First-principles data

crystal  symmetry  lab value  method  result
InF3  R-3c  formation enthalpy -3.081 eV/atom  MACE-MPA-0 (a learned potential that was trained on PBE), at its own relaxed structure and not DFT's  energy of formation -2.49 eV per atom
Y$_{2}$Zr$_{8}$O$_{19}$  P-4m2, No. 115  -  DFT (r2SCAN)  powder d 0.92 pm/V; largest d with pump and harmonic polarised alike 1.26 pm/V; Miller ratio 0.015 pm/V